First-principles data

formula  symmetry  functional  volume of the unit cell (Z = 3) [Å³]
AgKBr2  P4/mmm  DFT-PBE  329.4